According to r²SCAN, LaAl (space group Cmcm) has a colour CIELAB (L*) of 83, a colour CIELAB (a*) of 0.00, a colour CIELAB (b*) of -1 and a colour CIELAB (C*) of 1.